DFT results

Q: What does the study of adsorption in HSE06 (starting from r²SCAN's structures) give for orthorhombic La-Pd-Cu compound La₂Pd₄Cu₃(0 4 1) surface in #64?
A: The E_ads(H) from HSE06 is -0.62 eV, the E_ads of CO (HSE06) is -1.296 eV and the ΔE_ads(H) − ΔE_ads(CO) (HSE06) is 0.68 eV.